First-principles data

formula	space group	method	real part of the dielectric constant at a wavelength of 633 nm	ε″(633 nm)
Sc$_2$Ni$_3$PtGa$_2$	P3m1	r2SCAN	-4.3	15
PtZnIn	P-62m	r2SCAN	-22	16
NbTe$_2$	R3m	r²SCAN+rVV10	14	7.5
ScPSe	P4/nmm	r2SCAN	3.4	11
Hf$_4$Zr$_4$In$_3$	Immm	r2SCAN	-0.18	22
Ca$_3$La$_2$Ru$_2$	C2/m	r2SCAN	-2.2	17
Zr$_4$AgIn$_3$	I4/mmm	r2SCAN	1.6	13
Bi$_2$Pd$_3$RhO$_8$	P-1	r2SCAN	9.0	4.7